Simulation summary

With r2SCAN+D3(BJ), we obtain for WNb$_3$S$_8$ (C2/m, no. 12) a unit cell volume (Z = 2) of 451.3 Å³.
Calculations on Ge$_3$Si (Pmma, no. 51) with r²SCAN yield a unit cell volume of 176.4 Å³, a number of formula units Z of 2 and a volume per atom of 22.05 Å³.